{"compound": "Rb3Cu2NiBr8", "space_group": "P21/m", "method": "r2SCAN+U+rVV10", "magnetic moment [μB/formula unit]": 1.00}